Computed values

SrAl2(P2O7)2 [P-1] (at 300 K) was studied in r2SCAN, where its κ_L along a in a single 100 nm grain equals 4.4 W m-1 K-1, its phonon thermal conductivity in the b direction inside one 100 nm grain equals 3.8 W m-1 K-1 and its lattice thermal conductivity along the c axis within a single 100 nm grain equals 2.6 W m-1 K-1.
CaAl2Si2-type Mg2BaAs2 [No. 164] was studied in r2SCAN+rVV10, where its E above hull equals 0.0 meV atom⁻¹, its energy of cohesion equals 3.55 eV atom⁻¹ and its volumetric mass density equals 4.17 g/cm³.
Within r2SCAN+rVV10, BaBiAs2 [C2/m] is found to have an interband contribution to ε_2 at 3 eV of 15 and an interband contribution to ε_2 at 5 eV of 8.3.
ordered Mg0.5Cd0.5S [No. 160] (+1.5% biaxial strain in the (0001) plane, other dimensions held) was studied in HSE06, where its calculated minimum vertical band gap equals 2.892 eV.
Within PET-OMAD-S (machine-learned potential), the Pd7Ti(1 0 0) surface [No. 139] (9.7 Å film) is found to have a surface energy γ of 1.90 J/m2.
Within r2SCAN, Mo3W4V4 [No. 12] is found to have a volume per atom of 14.8 A^3/atom.
Within HSE06 with spin–orbit coupling, electrons in ZnInGaTeSe3 [P1] is found to have a S (300 K, doping 1e+18 cm⁻³) of -268 uV/K, a S (300 K, doping 1e+19 cm⁻³) of -102 uV/K and a S (300 K, doping 1e+20 cm⁻³) of -43 uV/K.
Ag2KPS4 [No. 121] was studied in optB88-vdW, where its formation energy equals -0.53 eV atom⁻¹.
Within r2SCAN, CaCu7O12 [Im-3] is found to have a logarithmic derivative of the magnetic moment with respect to volume of 1.40 and a B of 197 GPa.
Within HSE06, Au3K2FrSb2 [No. 166] is found to have a calculated band gap of 1.31 eV.
Within PBEsol+DMFT at 600 K with a fixed double counting, paramagnetic, Al5Mn2 [No. 194] is found to have a paramagnetic DMFT band gap of 0.0 eV, a maximum root-mean-square z component of the instantaneous local moment in DMFT of 2.41 Bohr magnetons and a maximum persistent local moment μ_loc (one Cartesian component, paramagnetic DMFT) of 1.64 Bohr magnetons.
Within r2SCAN, Sr2Pt4Al3Sn [P-4m2] is found to have a spectral width of the hyperbolic regime of 0.00 eV and a mean interband ε″ (800–2500 nm) of 37.
Cu2CaP2 [No. 139] was studied in r2SCAN, where its σ_abs/V for a small spherical nanoparticle in water at λ = 400–700 nm equals 9.8 μm²/μm³ and its σ_abs/V for a small spherical nanoparticle in water at λ = 700–1350 nm equals 3.2 μm²/μm³.
Within PET-OMAD-S (machine-learned potential), ordered Si0.5Ge0.125Sn0.375 [No. 160] (+2% biaxial strain in the (0001) plane, other dimensions held) is found to have a lowest ω_opt(Γ) (< 0 if imaginary) of 28.83 cm-1.
Within r2SCAN+rVV10, monoclinic tantalum oxynitride (100) covered by rhombohedral MgPdF6(01-12) is found to have a work of separation per unit area of 1.10 J/m2, a shortest film–substrate distance of 2.09 Å and an interfacial dipole energy of 0.71 eV.
Within r2SCAN, LaPtCu [P-6m2] is found to have a volume per atom of 21.6 A^3/atom.
Within HSE06, the (0001) surface of BaB2S4 [R-3c] (ending in Ba over 3 S, from the bulk band edges) is found to have a conduction band minimum below the vacuum level of 3.71 eV.
Within r2SCAN+rVV10, La4CBi2 [No. 139] is found to have a calculated fundamental gap including spin–orbit effects of 0.00 eV.
Within r2SCAN+rVV10, UCuKSe3 [No. 63] (remark: the magnetic order is undecided) is found to have a maximum local magnetic moment of 2.01 Bohr magnetons and a spontaneous magnetization of 0.15 T.
NbK3Se2Te2 [No. 42] was studied in HSE06, where its lattice parameter a equals 10.88 Å, its lattice parameter b equals 12.67 Å, its cell length c equals 8.612 Å, its volumetric mass density equals 3.485 g/cm³, its mean nearest-neighbor separation equals 2.809 Å and its minimum interatomic distance equals 2.368 Å.
the SrTiP2O8(1 0 0) surface [No. 15] (terminated by a half layer of Sr over O, from the bulk band edges) was studied in HSE06, where its VBM depth below vacuum equals 5.70 eV.
Within r2SCAN, D022 niobium trialuminide is found to have a r2SCAN-calculated adhesion work of the interface with (0001) sapphire of 0.89 J/m2, an interfacial energy with sapphire(0001) (r2SCAN) of 2.82 J/m2 and a wetting ratio on sapphire(0001) (r2SCAN) of 0.24.
Within DD-RSH-CAM, an O interstitial in anti-Ruddlesden–Popper Bi2Ca4O (remark: further charges may be stable) is found to have a transition level ε(2-/0) measured from the VBM of 0.63 eV and a transition level ε(2-/0) measured down from the CBM of 0.92 eV.
Within r2SCAN, Ga4Sr3O9 [No. 2] is found to have a highest longitudinal-optic (LO) polar mode frequency of 768 cm-1.
ZrRu2Si [No. 63] was studied in r2SCAN, where its reflectivity at 450 nm equals 53 %, its reflectivity at 550 nm equals 53 %, its reflectivity at 633 nm equals 55 % and its reflectivity at 650 nm equals 55 %.
Fe8K2CsTe8 [No. 8] was studied in r2SCAN, where its modulus of elasticity in shear equals 13 GPa and its E-modulus equals 34 GPa.
the carbon(110) (diamond type)/nickel(111) interface was studied in r2SCAN+rVV10 with HSE06 band edges, where its E_c − E_F at the interface equals 4.11 eV. When Ni on C (diamond) is measured, the Schottky barrier for electrons is 4.3 eV (film, (111) face, approximate; P-doped homoepitaxial, oxygen-terminated surface, Fermi level pinned, C-V).
InVF3 [No. 221] was studied in r2SCAN, where its strong optical absorption onset E_onset at 10 μm⁻¹ equals 3.540 eV, its reflectivity at 589 nm equals 12.77 %, its refractive index n (λ = 589 nm) equals 2.110, its optical extinction coefficient at a wavelength of 589 nm equals 0.059, its refractive index n (λ = 193 nm) equals 1.540 and its optical extinction coefficient at a wavelength of 193 nm equals 0.852.
Within r2SCAN+rVV10, Hg3Tl10Cl16 [No. 87] is found to have a m_e* in the ab plane of 1.8 m_0 and a conduction-band effective mass along c of 0.75 m_0.
MgPbP2O8 [C2/m] was studied in HSE06, where its calculated minimum vertical band gap equals 2.824 eV.
MoVSr2O6 [No. 65] was studied in r2SCAN+U, where its net magnetization equals 0.00 Bohr magnetons per atom.
IrInBa2O6 [No. 225] was studied in r2SCAN, where its net magnetization equals 0.20 Bohr magnetons per atom.